AlCo8Ti3 [#47] by PBEsol => conventional cell volume (Z = 1) 136.0 Å³
ScCuBe2Te4 [#39] by r²SCAN => conventional cell volume (Z = 4) 848.2 Å³
InAu [#11] by PBEsol => conventional cell volume 81.96 Å³, number of atoms in the cell 4
Al4Co3 [#166] by r²SCAN => conventional cell volume (hexagonal axes, 21 atoms) 266.5 Å³
Sr5N2S2 [#12] by PBEsol => conventional cell volume (18 atoms) 438.8 Å³
Fe8TaHf3 [#156] by r²SCAN => conventional cell volume 171.4 Å³, number of formula units Z 1
SiC [#8] by RPBE => conventional cell volume 227.3 Å³, number of atoms in the cell 20
Cu5Ag2 [#139] by PBEsol => conventional cell volume 180.4 Å³, number of formula units Z 2, volume per atom 12.88 Å³